First-principles data

Crystal	Space group	Functional	Volume of the conventional unit cell [Å³]	Number of atoms in the cell	Volume per atom [Å³]
Kr	Im-3m	HSE06+D3	110.8	2	55.41